DFT results

hexagonal Ca2MgIr3 (P63/mmc, no. 194) by r2SCAN meta-GGA => enthalpy of formation -0.45 eV/atom
rhombohedral ZnIn4P4S (R3m, no. 160) by r²SCAN+rVV10 => enthalpy of formation -0.45 eV/atom
bcc Li by r2SCAN meta-GGA => enthalpy of formation 0.00 eV/atom
tetragonal Ti4NbRh5 (P4/mmm, no. 123) by r2SCAN meta-GGA => enthalpy of formation -0.74 eV/atom